With HSE06 hybrid DFT, we obtain for Ag1 Ba2 O8 P2 (space group C2/m) a unit cell volume of 435.2 Å³ and a number of formula units Z of 2.
With r2SCAN meta-GGA, we obtain for Fe1 Ir6 Nb1 (space group P-6m2) (remark: not the ground state) a cell volume (Z = 1) of 115.0 Å³.
With r2SCAN meta-GGA, we obtain for Ba2 C3 Ca1 Y2 (space group P-1) a cell volume (48 atoms) of 1464 Å³.
Calculations on Mn4 O9 Ta2 (space group P-3c1) with r2SCAN meta-GGA yield a unit-cell volume of 348.0 Å³, a number of atoms in the cell of 30 and a volume per atom of 11.60 Å³.
Calculations on C4 Hf1 Si2 W1 (space group P3m1) with GGA-PBEsol yield a cell volume V of 97.10 Å³ and a number of formula units Z of 1.
Calculations on Bi2 La4 Ru1 (space group I4/mmm) with r2SCAN+rVV10 yield a conventional cell volume of 470.5 Å³ and a number of atoms in the cell of 14.
Calculations on In4 Ni2 Tm3 (space group P-6) with r2SCAN meta-GGA yield a unit-cell volume (9 atoms) of 187.7 Å³.
With r2SCAN meta-GGA, we obtain for Cd1 Ga1 In1 Te4 (space group P222) a volume of the conventional unit cell (7 atoms) of 242.0 Å³.
With r2SCAN meta-GGA, we obtain for Cd1 Li1 Rb1 S2 (space group F222) a unit cell volume of 488.2 Å³ and a number of atoms in the cell of 20.
With r2SCAN meta-GGA, we obtain for Mn1 Si1 Y1 (space group P4/nmm) a cell volume (6 atoms) of 111.1 Å³.
With r2SCAN meta-GGA, we obtain for Ga4 Mg1 Sc5 (space group P4/mmm) a unit cell volume (10 atoms) of 194.4 Å³ and a volume per atom of 19.44 Å³.
With PET-MAD-S 1.6 (machine-learned potential), we obtain for SrAgIn (space group P-62m) a unit cell volume of 244.4 Å³, a number of formula units Z of 3 and a volume per atom of 27.16 Å³.
With MACE-MPA-0+D3(BJ) (machine-learned potential), we obtain for Al1 O4 Ta1 (space group Cmmm) a volume of the unit cell (Z = 2) of 125.3 Å³.
Calculations on Ti (space group Im-3m) with GGA-PBEsol yield a unit cell volume of 32.97 Å³ and a number of atoms in the cell of 2.
With rigid-ion Morse (force field), we obtain for Ge1 O8 Si3 (space group C2) a conventional cell volume of 347.7 Å³, a number of formula units Z of 2 and a volume per atom of 14.49 Å³.
With GGA-PBEsol, we obtain for Al2 Ba1 Te4 (space group Cccm) a cell volume (Z = 4) of 955.6 Å³.
With HSE06 hybrid DFT, we obtain for Be2ZnCdS4 (space group Pc) a volume of the conventional unit cell of 287.4 Å³, a number of formula units Z of 2 and a volume per atom of 17.96 Å³.
With r2SCAN meta-GGA, we obtain for B1 Ga3 N4 (space group P-43m) a unit-cell volume (8 atoms) of 78.66 Å³ and a volume per atom of 9.832 Å³.
Calculations on Ba1 Ga2 Pd2 Y1 (space group P-3m1) with HSE06 hybrid DFT yield a cell volume V of 142.2 Å³, a number of atoms in the cell of 6 and a volume per atom of 23.69 Å³.
With MACE-MPA-0 (machine-learned potential), we obtain for Mn1 Ni4 Pd4 Pt5 (space group Amm2) a cell volume (28 atoms) of 398.0 Å³.
Calculations on Zn3(AsO4)2 (space group R3) with r2SCAN meta-GGA yield a cell volume (hexagonal axes, 117 atoms) of 1636 Å³ and a volume per atom of 13.98 Å³.
Calculations on Cu2 O4 Tl1 V1 (space group P-421c) with GGA-PBEsol yield a volume of the conventional unit cell (Z = 2) of 254.4 Å³.
With HSE06 hybrid DFT, we obtain for B1 Be1 C1 N3 (space group P63/m) a cell volume of 135.4 Å³, a number of formula units Z of 2 and a volume per atom of 11.28 Å³.
Calculations on Cr3 Ge4 V1 Zr4 (space group C2/m) with SevenNet-0 (machine-learned potential) yield a cell volume V (24 atoms) of 396.5 Å³ and a volume per atom of 16.52 Å³.
Calculations on LiScO2 (space group P41212) with DFT-LDA yield a unit-cell volume of 197.1 Å³ and a number of atoms in the cell of 16.
Calculations on Au3 Rh4 Y6 Zn3 (space group Amm2) with r2SCAN meta-GGA yield a volume of the unit cell of 657.1 Å³, a number of formula units Z of 2 and a volume per atom of 20.53 Å³.
Calculations on Pb4 Se2 Sn1 Te3 (space group R3m) with r2SCAN meta-GGA yield a cell volume V (hexagonal axes) of 963.6 Å³ and a number of formula units Z of 3.
With MACE-MPA-0 (machine-learned potential), we obtain for Ge2 Si5 Sn1 (space group Cm) a unit cell volume of 365.0 Å³ and a number of formula units Z of 2.
Calculations on Au3 Cs1 (space group I41/amd) with r2SCAN meta-GGA yield a volume of the unit cell (Z = 4) of 531.5 Å³.
Calculations on Ba1 O7 Sn2 Zr1 (space group C2) with SG4 yield a unit cell volume of 353.8 Å³ and a number of atoms in the cell of 22.
Calculations on Br1 N1 Ta4 (space group P4mm) with MACE-MPA-0 (machine-learned potential) yield a cell volume of 100.6 Å³ and a number of formula units Z of 1.
Calculations on Cs2 I6 Sn1 (space group Fm-3m) with GGA-PBEsol yield a unit cell volume of 1540 Å³, a number of atoms in the cell of 36 and a volume per atom of 42.79 Å³.